rhombohedral Sc$_2$O$_3$ (R$\bar{3}$c, rhombohedral), K interstitial (K$_{i}$) by r²SCAN (remark: with one Sc atom pushed out of its site) -> intercalation voltage for one added K atom -5.17 V, volume change on inserting one K atom 22.2 Å^3